Compound & Space group & System & Method & Mean phonon thermal conductivity at 300 K from Boltzmann transport with the HSE06 hybrid functional [W/(m·K)] & Lowest principal lattice thermal conductivity (LTC) at 300 K from an HSE06 phonon BTE calculation [W/(m·K)] & max-to-min anisotropy ratio of the phonon thermal conductivity at 300 K from HSE06 BTE calculations & Average phonon linewidth as a percentage of frequency at 300 K from a BTE calculation at the HSE06 level [%] & HSE06 BTE fraction of phonon thermal conductivity arising from intermode tunneling at 300 K [%] \\
\hline
LiBO₂ & I4̄2d, #122 & temperature: 300 & Boltzmann equation in the hybrid HSE06 & 36.76 & 35.98 & 1.07 & 0.75 & 1.35 \\
CuCeCsS₃ & Cmcm, #63 & temperature: 300 & Boltzmann equation in the hybrid HSE06 & 1.70 & 0.68 & 3.82 & 2.55 & 5.72 \\